crystal	space group	theory	result
Au3Ag2In	P-6m2	MS-PBEl	conventional cell volume (6 atoms) 107.8 Å³
Hg3AsS4Cl	P63mc	rVV10	unit cell volume (18 atoms) 452.3 Å³
MgSc2SiO6	I4/m	PBEsol	unit cell volume (20 atoms) 188.9 Å³
Ru2NbGa	I4/mmm	r2SCAN	cell volume V (32 atoms) 466.6 Å³
BaPbSe2	P63/mmc	r2SCAN	volume of the conventional unit cell 263.0 Å³; number of atoms in the cell 8
TiVO4	Pmc21	r2SCAN	unit cell volume 131.7 Å³; number of formula units Z 2
NbSiC2	P63mc	PBEsol	unit cell volume (Z = 2) 97.06 Å³
BAl6Sb3As4	C2/m	r2SCAN	cell volume V 551.8 Å³; number of atoms in the cell 28
Si-III	-	TPSS	unit cell volume (16 atoms) 291.4 Å³
Al2BiPTe4	P2/m	r2SCAN	unit cell volume 214.7 Å³; number of formula units Z 1
La3Au2Sn4	C2/m	r2SCAN	volume of the conventional unit cell (18 atoms) 507.5 Å³
Sr2Au3Ga	Pmm2	HSE12s+SOC	cell volume (6 atoms) 153.4 Å³; volume per atom 25.57 Å³
Pb2ZrSnO6	Cm	SevenNet-l3i5 (machine-learned potential)	volume of the conventional unit cell 297.4 Å³; number of formula units Z 2
NbRuIrCo	Pmmm	LDA	unit cell volume 52.92 Å³; number of atoms in the cell 4; volume per atom 13.23 Å³
2H-CuGaO2	P63/mmc	PBE	cell volume (Z = 2) 91.49 Å³
GeSi3O8	C2	PBE	unit-cell volume (24 atoms) 368.8 Å³; volume per atom 15.37 Å³
BaPb2Sn3O9	P4/mmm	MACE-MPA-0 (machine-learned potential)	unit cell volume 213.1 Å³; number of formula units Z 1
Sr2PtO2F2	I4/mmm	PBEsol	cell volume 207.0 Å³; number of atoms in the cell 14
Al2Se3	Cc	PBE	cell volume V 522.0 Å³; number of atoms in the cell 20
CeNp3O8	Cmmm	r2SCAN	unit-cell volume 320.2 Å³; number of formula units Z 2
cubic Laves phase ZrMo2	-	rVV10	volume of the conventional unit cell 450.0 Å³; number of atoms in the cell 24
ZnAl2SiO6	R3	r2SCAN+U	volume of the conventional unit cell (hexagonal axes, 30 atoms) 258.0 Å³
Cd5Se3Te2	R3m	HSE06	cell volume (hexagonal axes) 943.5 Å³; number of formula units Z 3
TaVO5	Cm	PET-OMAD-S (machine-learned potential)	unit cell volume 180.1 Å³; number of atoms in the cell 14
MgCdZn2O4	Pm	PW91	unit-cell volume 105.9 Å³; number of formula units Z 1
ZrPtSe4	C2/m	LDA	unit cell volume (Z = 2) 260.6 Å³
CH4N2Te	Pnma	r2SCAN+D3(BJ)-ATM+SOC	unit cell volume 439.3 Å³; number of formula units Z 4; volume per atom 13.73 Å³
scheelite HfGeO4	-	PET-OMAD-S (machine-learned potential)	unit cell volume (Z = 4) 245.3 Å³
AlB7P8	Pmm2	r2SCAN+D3(BJ)	unit cell volume 274.1 Å³; number of atoms in the cell 16
Cs4SnGeCl12	R-3m	r2SCAN	unit cell volume (hexagonal axes) 1693 Å³; number of atoms in the cell 54
Sr4NiO5	R-3m	r2SCAN+U	unit cell volume (hexagonal axes) 456.0 Å³; number of atoms in the cell 30
CaSc3	P-6m2	r2SCAN	volume of the conventional unit cell (4 atoms) 112.6 Å³